Computed values

Formula & Symmetry & Case & Theory & Surface IP [eV] \\
\hline
Ag$_{2}$BaCuO$_{8}$V$_{2}$ & No. 2 & (001) surface, a half layer of Cu termination above O, O, Ag, O, V, O and Ba, from the bulk band edges & r2SCAN & 5.89 \\
Br$_{6}$Eu$_{4}$O & No. 186 & (11-20) surface, Br (out of EuBr$_{2}$) termination above EuBr (out of EuBr$_{2}$) and Eu$_{2}$OBr$_{2}$, from the bulk band edges & HSE06 & 5.04 \\
CaYCuSe3 & Cmcm & (011) surface, ending in Cu over Se, from the bulk band edges & HSE06 & 6.14 \\
B$_{2}$BaMg$_{2}$O$_{6}$ & No. 2 & (001) surface, MgO termination above B, from the bulk band edges & r2SCAN & 5.57 \\